Crystal	Space group	Functional	Result
hexagonal SrMgAu intermetallic	P-62m, No. 189	r²SCAN	imaginary part of the interband dielectric function at 0.5 eV 89; imaginary part of the interband dielectric function at 0.75 eV 42; imaginary part of the interband dielectric function at 1 eV 26; imaginary part of the interband dielectric function at 1.25 eV 21; imaginary part of the interband dielectric function at 1.5 eV 18; imaginary part of the interband dielectric function at 2 eV 12
triclinic Pd2Au2Zn5 intermetallic	P-1, No. 2	r²SCAN	imaginary part of the interband dielectric function at 0.5 eV 92; imaginary part of the interband dielectric function at 0.75 eV 43; imaginary part of the interband dielectric function at 1 eV 30; imaginary part of the interband dielectric function at 1.25 eV 23; imaginary part of the interband dielectric function at 1.5 eV 20; imaginary part of the interband dielectric function at 2 eV 11
ZnNiTe	R3m	r2SCAN+rVV10	imaginary part of the interband dielectric function at 3 eV 6.2; imaginary part of the interband dielectric function at 5 eV 8.6
orthorhombic IrAu2Sn6 intermetallic	Immm, No. 71	r²SCAN	imaginary part of the interband dielectric function at 3 eV 15; imaginary part of the interband dielectric function at 5 eV 6.4